Computed values

Calculations on trigonal As4 Ba1 Mg5 in P-3m1, #164 with r²SCAN yield a mean phonon frequency (Ba) of 88 cm-1, a mean phonon frequency (Mg) of 217 cm-1 and a mean phonon frequency (As) of 143 cm-1. Calculations on tetragonal Cl4 F1 Ta1 in I-4, #82 with r2SCAN+rVV10 yield a mean phonon frequency (Ta) of 154 cm-1, a mean phonon frequency (Cl) of 189 cm-1 and a mean phonon frequency (F) of 306 cm-1. With r²SCAN, we obtain for FeIr2 in Cmcm a mean phonon frequency (Fe) of 204 cm-1 and a mean phonon frequency (Ir) of 133 cm-1. With r2SCAN+rVV10, we obtain for CaMn2Bi2 in P-3m1 a mean phonon frequency (Ca) of 147 cm-1, a mean phonon frequency (Mn) of 145 cm-1 and a mean phonon frequency (Bi) of 79 cm-1. Calculations on triclinic Ni2 P2 S3 Se3 in P1, #1 with r2SCAN+rVV10 yield a mean phonon frequency (Ni) of 153 cm-1, a mean phonon frequency (P) of 395 cm-1, a mean phonon frequency (Se) of 150 cm-1 and a mean phonon frequency (S) of 253 cm-1. Calculations on monoclinic Mo1 N3 Y1 in C2/c, #15 with r²SCAN yield a mean phonon frequency (Y) of 165 cm-1, a mean phonon frequency (Mo) of 282 cm-1 and a mean phonon frequency (N) of 506 cm-1. With r²SCAN, we obtain for tetragonal In3 Mg1 Sr1 in I-4m2, #119 a mean phonon frequency (Sr) of 84 cm-1, a mean phonon frequency (Mg) of 189 cm-1 and a mean phonon frequency (In) of 98 cm-1. With r2SCAN+rVV10, we obtain for tetragonal Bi1 F1 Mg1 Sr1 in P4/nmm, #129 a mean phonon frequency (Sr) of 110 cm-1, a mean phonon frequency (Mg) of 224 cm-1, a mean phonon frequency (Bi) of 77 cm-1 and a mean phonon frequency (F) of 216 cm-1. With r²SCAN, we obtain for betaII-Li₃VO₄ a mean phonon frequency (Li) of 409 cm-1, a mean phonon frequency (V) of 419 cm-1 and a mean phonon frequency (O) of 445 cm-1. Calculations on tetragonal Br5 Cs3 Mn1 in I4/mcm, #140 with r2SCAN+U+rVV10 yield a mean phonon frequency (Cs) of 54 cm-1, a mean phonon frequency (Mn) of 174 cm-1 and a mean phonon frequency (Br) of 81 cm-1. Calculations on CaY2ZrO6 in R3 with r²SCAN yield a mean phonon frequency (Ca) of 238 cm-1, a mean phonon frequency (Y) of 191 cm-1, a mean phonon frequency (Zr) of 229 cm-1 and a mean phonon frequency (O) of 400 cm-1. Calculations on triclinic Ge1 Si7 Ti4 in P-1, #2 with r²SCAN yield a mean phonon frequency (Ti) of 266 cm-1, a mean phonon frequency (Ge) of 190 cm-1 and a mean phonon frequency (Si) of 300 cm-1. Calculations on orthorhombic Cl5 Cs1 Sr2 in Immm, #71 with r2SCAN+rVV10 yield a mean phonon frequency (Cs) of 49 cm-1, a mean phonon frequency (Sr) of 121 cm-1 and a mean phonon frequency (Cl) of 145 cm-1. Calculations on Rb3V5O14 in P31m with r²SCAN yield a mean phonon frequency (Rb) of 76 cm-1, a mean phonon frequency (V) of 383 cm-1 and a mean phonon frequency (O) of 424 cm-1. With r²SCAN, we obtain for cubic B1 Br1 C3 Cs1 F9 in P2₁3, #198 a mean phonon frequency (Cs) of 51 cm-1, a mean phonon frequency (B) of 843 cm-1, a mean phonon frequency (C) of 922 cm-1, a mean phonon frequency (Br) of 116 cm-1 and a mean phonon frequency (F) of 361 cm-1. Calculations on orthorhombic As1 Cd1 P1 Sn1 in I2₁2₁2₁, #24 with r2SCAN+rVV10 yield a mean phonon frequency (Cd) of 99 cm-1, a mean phonon frequency (Sn) of 135 cm-1, a mean phonon frequency (As) of 172 cm-1 and a mean phonon frequency (P) of 279 cm-1. Calculations on cubic Mo3 V1 in Fm-3m, #225 with r²SCAN yield a mean phonon frequency (V) of 247 cm-1 and a mean phonon frequency (Mo) of 202 cm-1. Calculations on rhombohedral Ba1 O8 Se2 Zn1 in R-3, #148 with r²SCAN yield a mean phonon frequency (Ba) of 81 cm-1, a mean phonon frequency (Zn) of 163 cm-1, a mean phonon frequency (Se) of 337 cm-1 and a mean phonon frequency (O) of 443 cm-1. Calculations on jeppeite (K₂Ti₆O₁₃) with r²SCAN yield a mean phonon frequency (K) of 130 cm-1, a mean phonon frequency (Ti) of 319 cm-1 and a mean phonon frequency (O) of 431 cm-1. Calculations on triclinic Ag2 F8 Pd1 Ru1 in P-1, #2 with r²SCAN yield a mean phonon frequency (Ag) of 83 cm-1, a mean phonon frequency (Pd) of 175 cm-1, a mean phonon frequency (Ru) of 264 cm-1 and a mean phonon frequency (F) of 291 cm-1. Calculations on tetragonal Bi1 Gd2 O2 in I4/mmm, #139 with r²SCAN yield a mean phonon frequency of 232 cm-1, a Debye temperature of the mean phonon frequency of 446 K, a widest phonon gap of 112 cm-1, a zero point energy of 43.2 meV/atom and an isochoric specific heat at 298 K of 0.195 J/(g K). With r2SCAN+rVV10, we obtain for monoclinic I4 K2 Rb1 Tl1 in P2/m, #10 a mean phonon frequency (Rb) of 74 cm-1, a mean phonon frequency (K) of 104 cm-1, a mean phonon frequency (Tl) of 39 cm-1 and a mean phonon frequency (I) of 56 cm-1.